Compound	Symmetry	Case	Method	Remark	Surface ionization potential [eV]
monoclinic YWN3	P21/m, monoclinic	(1 0 -1) facet, outermost layer N, subsurface Y, from the bulk band edges	DFT (r2SCAN)	-	4.85
tetragonal Ba2Fe2OSe2F2	I4/mmm, tetragonal	(1 0 0) facet, d_slab = 4.1 Å	HISS	doubtful: this k-mesh is coarse for a metal	5.26
monoclinic Sb2AsS2	C2/m, monoclinic	(2 0 -1) facet	r²SCAN+rVV10	-	4.52
triclinic Ag2Te4O11	P-1, triclinic	(0 0 1) facet, outermost layer a half layer of Te, subsurface Ag, from the bulk band edges	DFT (r2SCAN)	-	5.96
h-YInO3	-	(21-30) facet, outermost layer In0.5O (out of YInO3), subsurface a half layer of O, YIn0.5O (out of YInO), a half layer of O and YInO3, from the bulk band edges	DFT (r2SCAN)	-	5.92
low-cristobalite AlPO4	C2221, orthorhombic	(1 1 0) facet, d_slab = 10.2 Å	LAK	-	8.52
hexagonal Ba3ZnRu2O9	P63/mmc, hexagonal	(10-10) facet, outermost layer a half layer of Ba2Zn2, subsurface O, from the bulk band edges	DFT (r2SCAN)	-	4.24
cubic Mg6SiO8	Fm-3m, cubic	(1 0 0) facet, outermost layer O, subsurface Mg4O2, from the bulk band edges	DFT (r2SCAN)	-	5.83